calcium titanate (001)/magnesium fluoride (100) junction; r2SCAN+rVV10; work of separation W_sep: 1.64 J m-2; minimum atom–atom distance between film and substrate: 2.00 angstrom; interface dipole potential: -1.91 eV
Pt₃CuNi₄ (space group #25); AM05 (remark: doubtful: it includes the strain energy of another functional's geometry); E_f: -0.03 eV/atom
La₂Cu₄AuSn₃ (space group #115); r2SCAN; 5d orbital population per Au atom (occupied states): 9.7; E_F-referenced center of mass of the occupied Au 5d partial DOS: -4.81 eV; 5s orbital population per Sn atom (occupied states): 1.4; E_F-referenced center of mass of the occupied Sn 5s partial DOS: -7.72 eV; 5p orbital population per Sn atom (occupied states): 3.2; E_F-referenced center of mass of the occupied Sn 5p partial DOS: -2.70 eV
Ti₃HfCN₃ (space group #123); HSE06; electronic density of states near the Fermi level (within about 0.2 eV): 0.294 states/eV per atom
CoPt(NH₃)₄(C₂O₄)₂·4H₂O (space group #23); r2SCAN+U+rVV10; average net Bader charge per N atom: -1.12 e; average net Bader charge per H atom: 0.53 e; average net Bader charge per Co atom: 1.47 e; average net Bader charge per Pt atom: 0.71 e; average net Bader charge per C atom: 1.74 e; average net Bader charge per O atom: -1.28 e
EuRuOsP₂ (space group #119); r2SCAN; spectral position of the reflectivity minimum: 460 nm; reflectance at the dip: 40 %
NpS2I2 (space group C2/m); HSE06; calculated E_g: 2.03 eV
Ca₂ScGaTe₅ (space group #36); r2SCAN+rVV10; calculated min. direct gap (incl. SOC): 0.78 eV
iron monostannide (FeSn), (101̄1) thin film, thickness of about 8 Å, with substitution of the outermost Sn by Ge; PBEsol; net spin moment: 1.03 μB per atom
NbAu₅ (space group #65), -2.4% [001] uniaxial strain; HSE06 (remark: without LO-TO splitting); highest optical phonon frequency at Γ: 169 1/cm
Co5B2P (space group I4/mcm); r2SCAN; imaginary part of the dielectric constant at a wavelength of 633 nm: 20
BaMn2Sb2 (space group I4/mmm), +3% uniaxial strain along [100], other dimensions held; MS-B86bl (remark: not the ground state); net spin moment: 1.62 μB per atom